Cu2MgSiTe4 (I-42m) by HSE06 -> cell volume V 448.0 Å³, number of formula units Z 2
trigonal AlGaNSb (P3m1, No. 156) by PET-OMat-S (machine-learned potential) -> unit cell volume 73.95 Å³, number of atoms in the cell 4
La4RuAg3 (Pmm2) by HSEsol -> unit cell volume (Z = 1) 214.0 Å³
monoclinic Cu8TiPt2 intermetallic (Cm, No. 8) by PBEsol -> volume of the unit cell 274.7 Å³, number of formula units Z 2